Computed values

compound	symmetry	case	theory	remark	result	measured
SrFe3(PO4)3	Imma	-	r2SCAN+U	-	B_0 116 GPa	-
Se2Ta5	I4/mmm	-	r2SCAN+D4	-	total magnetic moment per atom 0.00 Bohr magnetons per atom	-
Ti2Cr3Mo	R-3m	-	HSE06	-	B_0 221 GPa	-
Te4Y2Zn	Pnma	-	r2SCAN+rVV10	-	principal EFG component V_zz at the Zn site 0.45 ×10²¹ V/m²; η of the EFG at Zn 0.54; Zn NQCC (absolute value) 1.33 MHz; highest Zn NQR frequency 0.378 MHz	-
N2Sr6Te3	R-3c	at 600 K	r2SCAN+rVV10	-	κ_L 0.91 W/(m·K); κ_lat without phonon-isotope scattering 0.91 W/(m·K); phonon thermal conductivity for a grain size of 100 nm 0.80 W/(m·K); lattice contribution to the thermal diffusivity 0.64 mm²/s; volumetric specific heat at constant volume 1.41 MJ/(m³ K); mode-heat-capacity-weighted average anharmonic linewidth as a percentage of frequency 6.0	-
BaCdF4	Cmc21	-	r²SCAN	-	m_e* 0.60 mₑ	-
BaAu2Si2	I4/mmm	-	r²SCAN	-	Ba 5p PDOS per atom integrated over occupied states 6.0; normalized first moment of the occupied Ba 5p projected density of states about E_F -13.11 eV; Au 5d PDOS per atom integrated over occupied states 9.6; normalized first moment of the occupied Au 5d projected density of states about E_F -4.97 eV; Si 3p PDOS per atom integrated over occupied states 3.3; normalized first moment of the occupied Si 3p projected density of states about E_F -3.20 eV	-
CoCuO8P2	P21/m	-	r²SCAN	-	formation energy -1.70 eV atom⁻¹	-
Ga2MgN4Si	Pmm2	-	PBEsol	-	B_0 176 GPa	-
As2Pt2Sr	P21/c	-	r²SCAN	-	mass density 10.41 g/cc; decomposition energy (negative if stable) 65 meV per atom; atomisation energy per atom 4.63 eV atom⁻¹; Fermi-level density of states 0.56 per eV per atom	-
arsenopyrite-type iridium pernitride	-	-	r2SCAN shifted to the HSE06 gap	-	real part of the refractive index for E ∥ b at 589 nm 4.16; principal refractive index at 589 nm (axis inclined 52° to c) 4.58; refractive index at 589 nm for light polarized at 34° to a 5.87	-
amorphous Ta0.6Hf0.4O2.3 on monolayer WS2	-	-	r²SCAN	a learned potential made the glass; this method failed its lab check	gate insulator density ρ_ins 7.550 g/cc; insulator's high-frequency relative permittivity ε_∞ 4.013	-
BeCN2	I-4m2	interstitial Li	r2SCAN with HSE06 band edges	further charges may be stable	ZPL position for hole capture by a center of charge 0 3.09 eV; relaxation energy E_rel (hole capture, initial charge 0) 2.12 eV; mean phonon energy ħω for hole capture at q = 0 100 meV; lower-bound estimate of the Huang–Rhys parameter S for hole trapping in charge state 0 21.1; classical hole capture barrier from the configuration coordinate diagram (initial charge 0) 0.11 eV	-
CaGa2Mg2	C2/m	-	r²SCAN	-	calcium 3d density of states at the Fermi energy per eV per calcium atom 0.51; gallium 4s density of states at the Fermi energy per eV per gallium atom 0.050; gallium 4p density of states at the Fermi energy per eV per gallium atom 0.40	-
57R-silicon carbide	-	-	HSE06	-	ion-clamped dielectric constant 6.45; refractive index (RI) 2.54; refractive index anisotropy (Δn) 0.036; sub-bandgap reflectance 0.189; electronic polarizability 3.18 Å³ per formula unit	SiC (3C, F-43m): electronic permittivity = 6.52; SiC (hexagonal (synthetic moissanite), P63mc): size of the birefringence = 0.043 (single crystal, at 589 nm); SiC (phase not stated): refractive index = 2.65 (powder)
Ba2O12Pt3Sb	R-3m	-	r²SCAN	-	Sb 5p PDOS per atom integrated over occupied states 1.0; normalized first moment of the occupied Sb 5p projected density of states about E_F -5.12 eV; O 2p PDOS per atom integrated over occupied states 4.9; normalized first moment of the occupied O 2p projected density of states about E_F -3.19 eV	-
NaS3Ta	C2/c	-	r²SCAN	-	average net Bader charge per Na atom 0.87 e; average net Bader charge per Ta atom 2.24 e; average net Bader charge per S atom -1.04 e	-
GaMgZr2	P4/mmm	-	PBEsol	-	computed band gap 0.00 eV	-
TcSi3/HfO2 stack	-	-	r2SCAN with HSE06 band edges	a learned potential made the glass; doubtful	p-type barrier height 4.00 eV	-
rubidium perrhenate	I41/a	electrons in the conduction band	HSE06 + SOC	-	S at carrier concentration 1e+18 cm⁻³ and T = 300 K -625 μV K⁻¹; S at carrier concentration 1e+19 cm⁻³ and T = 300 K -427 μV K⁻¹; S at carrier concentration 1e+20 cm⁻³ and T = 300 K -235 μV K⁻¹; S at carrier concentration 1e+21 cm⁻³ and T = 300 K -87 μV K⁻¹	-
BaO6W2	C2/m	at 300 K	r2SCAN+U	-	third-order force as a percentage of the second-order force for classical thermal displacements 16; four-phonon share of heat-carrying phonon scattering in per cent 8; coherence contribution to lattice thermal conductivity in percent 6	-
AgBa3BiO6	R-3c	at 300 K	r²SCAN	-	median free path of the heat carriers 11 nm; median speed of heat-carrying phonons 1.9 km s⁻¹; median τ of heat-carrying phonons 5.4 ps	-
GdIr2	Fd-3m	-	r²SCAN	-	ε″ (interband, 3 eV) 13; ε″ (interband, 5 eV) 7.3	-
CuAu3(110) [Pm-3m]/ZnGa2O4(110) [Fd-3m] junction, fit 2	-	-	r2SCAN+rVV10	this method failed a lab check: work of separation	ideal work of separation (W_sep) 1.35 J/m2	-
Bi2Pd8Se	Immm	-	r²SCAN	-	real part of the relative permittivity at 633 nm -5.2; Im(ε) at 633 nm 19	-
ILaO9V2	Pbcm	molybdenum atom occupying a vanadium lattice site, site 4d at 0.18 0.77 0.25	r2SCAN with HSE06 band edges	further charges may be stable	spectral width of the emission at room temperature (h⁺ capture, initial q = 0) 0.58 eV	-
ordered Hg0.5Cd0.5Se	P-4m2	-	r2SCAN+rVV10	-	stiffness matrix element C11 76.8 GPa; stiffness matrix element C12 35.6 GPa; stiffness matrix element C13 48.8 GPa; stiffness matrix element C33 62.7 GPa; stiffness matrix element C44 20.2 GPa; stiffness matrix element C66 7.2 GPa	-
sodium tetrahydroxozincate(II)	P21/c	(010)-oriented surface, H-terminated, with Na, H (out of OH2), O, OH (out of OH2) and OH beneath, from the bulk band edges	r²SCAN	-	E_vac − E_CBM 0.87 eV	-
HgIn4P4S	R3m	mercury vacancy	r2SCAN+rVV10 with HSE06 band edges	-	number of unpaired electrons (q = +2) 0.00; number of unpaired electrons (q = -1) 1; number of unpaired electrons (q = -2) 0.00	-
hexagonal InGaO3	P63/mmc	(10-10) surface	r²SCAN	-	surface ionization energy 6.18 eV	-
Ag4Hg3Se9Sn2	P1	electrons in the conduction band	HSE06 + SOC	-	S at carrier concentration 1e+18 cm⁻³ and T = 300 K -257 μV K⁻¹; S at carrier concentration 1e+19 cm⁻³ and T = 300 K -99 μV K⁻¹; S at carrier concentration 1e+20 cm⁻³ and T = 300 K -27 μV K⁻¹	-
Bi5Lu3Mg3Pt4	I-4m2	-	r²SCAN	-	computed band gap 0.00 eV	-